Computed values

At the r2SCAN meta-GGA level, BaCaGaGeN (space group P2<sub>1</sub>/m, #11) shows an elastic constant C<sub>46</sub> of -0.7 GPa.

At the r2SCAN meta-GGA level, Ba2PtAu3 (space group Pmm2) shows an elastic constant C<sub>44</sub> of 14.3 GPa, an elastic constant C<sub>55</sub> of 20.4 GPa and an elastic constant C<sub>66</sub> of 21.7 GPa.

At the r2SCAN meta-GGA level, MgZn2N2 (space group P-3m1) shows an elastic constant C<sub>11</sub> of 273 GPa, an elastic constant C<sub>12</sub> of 108 GPa, an elastic constant C<sub>13</sub> of 91.0 GPa, an elastic constant C<sub>33</sub> of 194 GPa, an elastic constant C<sub>44</sub> of 76.2 GPa and an elastic constant C<sub>14</sub> of -45.9 GPa.

According to r2SCAN meta-GGA, Ti<sub>2</sub>ZnN (space group Cmcm, #63) has an elastic constant C<sub>44</sub> of 87.2 GPa, an elastic constant C<sub>55</sub> of 115 GPa and an elastic constant C<sub>66</sub> of 108 GPa.

At the r2SCAN+U level, Co<sub>2</sub>Mn<sub>3</sub>Fe(PO<sub>4</sub>)<sub>6</sub> (space group P1, #1) shows an elastic constant C<sub>24</sub> of -10.4 GPa, an elastic constant C<sub>25</sub> of -7.9 GPa, an elastic constant C<sub>26</sub> of 25.0 GPa, an elastic constant C<sub>34</sub> of -11.2 GPa, an elastic constant C<sub>35</sub> of 12.7 GPa and an elastic constant C<sub>36</sub> of 7.7 GPa.

At the r2SCAN meta-GGA level, Cu<sub>3</sub>O<sub>2</sub>(BO<sub>3</sub>) (space group P2<sub>1</sub>/c, #14) shows an elastic constant C<sub>44</sub> of 96.1 GPa, an elastic constant C<sub>55</sub> of 24.4 GPa, an elastic constant C<sub>66</sub> of 27.1 GPa, an elastic constant C<sub>15</sub> of 4.8 GPa, an elastic constant C<sub>25</sub> of 6.0 GPa and an elastic constant C<sub>35</sub> of 29.0 GPa.

According to r2SCAN+rVV10, Ti<sub>4</sub>NbTe<sub>8</sub> (space group C2/m, #12) has an elastic constant C<sub>11</sub> of 71.6 GPa, an elastic constant C<sub>12</sub> of 41.0 GPa, an elastic constant C<sub>13</sub> of 36.0 GPa, an elastic constant C<sub>22</sub> of 95.7 GPa, an elastic constant C<sub>23</sub> of 25.0 GPa and an elastic constant C<sub>33</sub> of 95.1 GPa.

At the r2SCAN+rVV10 level, In3SbTe2 (space group I4/mmm) shows an elastic constant C<sub>11</sub> of 86.2 GPa, an elastic constant C<sub>12</sub> of 46.8 GPa, an elastic constant C<sub>13</sub> of 28.4 GPa, an elastic constant C<sub>33</sub> of 104 GPa, an elastic constant C<sub>44</sub> of 20.6 GPa and an elastic constant C<sub>66</sub> of 40.1 GPa.

At the r2SCAN meta-GGA level, ZrTiCu<sub>2</sub>Sn<sub>4</sub> (space group P4mm, #99) shows an elastic constant C<sub>11</sub> of 157 GPa, an elastic constant C<sub>12</sub> of 77.7 GPa, an elastic constant C<sub>13</sub> of 73.5 GPa, an elastic constant C<sub>33</sub> of 139 GPa, an elastic constant C<sub>44</sub> of 38.5 GPa and an elastic constant C<sub>66</sub> of 62.9 GPa.

According to r2SCAN meta-GGA, antiperovskite manganese copper nitride has an elastic constant C<sub>11</sub> of 283 GPa, an elastic constant C<sub>12</sub> of 56.2 GPa and an elastic constant C<sub>44</sub> of 89.8 GPa.

At the r2SCAN meta-GGA level, ScPdAuGa (space group F-43m, #216) shows an elastic constant C<sub>11</sub> of 139 GPa, an elastic constant C<sub>12</sub> of 126 GPa and an elastic constant C<sub>44</sub> of 20.9 GPa.

At the r2SCAN+rVV10 level, CaAu2GeSe2S2 (space group C2) (remark: elastically unstable) shows an elastic constant C<sub>11</sub> of 49.0 GPa, an elastic constant C<sub>12</sub> of 17.8 GPa, an elastic constant C<sub>13</sub> of 26.0 GPa, an elastic constant C<sub>22</sub> of 53.6 GPa, an elastic constant C<sub>23</sub> of 11.5 GPa and an elastic constant C<sub>33</sub> of 62.0 GPa.